Crystal & Symmetry & System & Method & Remark & Result \\
\hline
orthorhombic MgRh₂Pt & Imma, orthorhombic & - & r2SCAN & - & CIE 1976 lightness 88; a* coordinate in CIELAB color space 1; CIE b* 7; chroma (C*_ab) 7 \\
orthorhombic CoPTe & Pmn2₁, orthorhombic & - & r2SCAN & - & formation energy per atom -0.2 eV per atom \\
monoclinic Sc(NO₃)₃ & P2₁/c, monoclinic & - & r2SCAN+rVV10 & - & elastic stiffness C46 -3.0 GPa \\
cubic HfNiGe & F4̄3m, cubic & - & r2SCAN & signs depend on the cell's orientation & second harmonic generation (SHG) coefficient d14 -145 pm/V \\
C12H6Br2Cu2FeN8 & C2/c & (100) surface, ending in Cu over C & r2SCAN+rVV10 & - & outward relaxation of surface Cu atoms relative to the slab center -0.24 Å \\
monoclinic Pb₃O(OH)₂I₂ & C2/m, monoclinic & - & r2SCAN & - & cell volume per atom 24 A^3/atom \\
orthorhombic MgPtPdSn & Pmmm, orthorhombic & - & PBEsol & - & wavenumber of the lowest-lying optical phonon at the Brillouin zone centre (negative if imaginary) 77.93 cm-1 \\
rock-salt GaN & Fm-3m & holes & r2SCAN+SOC & The undoped crystal's own electrons and holes change the coefficient by 10 μV/K or more up to 10¹⁸ per cm³ at 900 K, and the second set's often at heavier doping and lower temperature too. Those values hang on the gap, and on giving electrons and holes the same relaxation time. r2SCAN usually makes a gap too narrow. HSE06 gives these bands a gap of 1.90 eV & Seebeck coefficient S at T = 600 K and doping concentration 1e+18 cm⁻³ 817 μV/K; Seebeck coefficient S at T = 600 K and doping concentration 1e+19 cm⁻³ 619 μV/K; Seebeck coefficient S at T = 600 K and doping concentration 1e+20 cm⁻³ 422 μV/K; Seebeck coefficient S at T = 600 K and doping concentration 1e+21 cm⁻³ 230 μV/K \\
trigonal Hf₂SnW₂Se₁₀ & P312, trigonal & NM calculation & r2SCAN+rVV10 & - & computed bandgap 0.0 eV \\
tetragonal Fe₈Co(110) surface & I4/mmm, tetragonal & - & r2SCAN & on the Fe side of (110), with the saddle 0.09 eV below the gas & kinetic barrier to dissociative adsorption of H₂O gas with the r2SCAN meta-GGA 0.00 eV \\
tetragonal Y₅AgS₈ & I4̄, tetragonal & - & r2SCAN shifted to the HSE06 gap & - & zero-frequency electronic refractive index 2.67; electronic contribution to the dielectric constant 7.13; real refractive index (589 nm) 2.86; static electronic birefringence 0.010; optical anisotropy Δn (589 nm) 0.023; Abbe no. 11 \\
monoclinic Ni₁₃In₉ & C2/m, monoclinic & - & r2SCAN & - & elastic stiffness C11 254 GPa; elastic stiffness C12 80.8 GPa; elastic stiffness C13 89.5 GPa; elastic stiffness C22 221 GPa; elastic stiffness C23 117 GPa; elastic stiffness C33 221 GPa \\